Computed values

formula, space group, system, functional, remark, result
Ba2LuInSe5, "Cmc2_1, #36", -, r²SCAN+rVV10, -, energy above the hull (EAH) 0.0 meV per atom; cohesive energy of the solid 4.70 eV per atom; density 6.04 g/cm³
cubic CsF(100) on a cubic SnF3(100) substrate, -, -, r²SCAN+rVV10, -, work of separation 0.732 J/m2; shortest interfacial contact distance 2.17 Å; dipole potential step across the interface -4.28 eV
(100) ordered InP0.2As0.8 surface, "I4/mmm, #139", 7.9 Å thick, optPBE-vdW, doubtful: it includes the strain energy of another functional's geometry, surface energy γ 0.5 J/m2
NpSi, Cmcm, -, r²SCAN+SOC, -, density of electronic states g(E) within roughly 0.2 eV on either side of the Fermi level 1.960 states/eV per atom
C18H11ClN3O4Re, "P-1, #2", -, r²SCAN+rVV10, -, N 2p electron count per atom (filled states) 3.5; mean energy of the filled nitrogen 2p states measured from the valence band edge -4.52 eV; H 1s electron count per atom (filled states) 0.6; mean energy of the filled hydrogen 1s states measured from the valence band edge -6.12 eV; Cl 3p electron count per atom (filled states) 5.6; mean energy of the filled chlorine 3p states measured from the valence band edge -2.12 eV
CuScSe2, "P2_1/c, #14", -, r2SCAN meta-GGA, -, electron band mass 1.00 m₀
InAsS4, "I-4, #82", Sn atom occupying an In lattice site, r²SCAN+rVV10 with HSE06 band edges, further charges may be stable, charge-state transition level (1+/1-) referenced to the VBM 1.95 eV; charge-state transition level (1+/1-) under the CBM 0.98 eV
HfCo4Zn, "F-43m, #216", -, r2SCAN meta-GGA, -, abs(m_spin) on Hf (SOC) 0.34 Bohr magnetons; abs(m_spin) on Co (SOC) 1.59 Bohr magnetons; net spin magnetisation including spin-orbit coupling 5.28 μB per formula unit